rev-vdW-DF2 gives monoclinic PdGeS$_{3}$ (C2/m) a unit-cell volume (Z = 4) of 431.0 Å³.
DFT-r2SCAN predicts that monoclinic Ag$_{3}$SeF (P2$_{1}$/c) has a unit-cell volume (20 atoms) of 384.2 Å³.
DFT-PBEsol predicts that trigonal LuSc$_{2}$LaO$_{6}$ (P3m1) has a unit-cell volume (Z = 1) of 125.9 Å³.
GFN1-xTB (tight binding) predicts that tetragonal AlGa$_{3}$As$_{4}$ (P$\bar{4}$m2) has a unit-cell volume of 187.2 Å³, a number of formula units Z of 1 and a volume per atom of 23.40 Å³.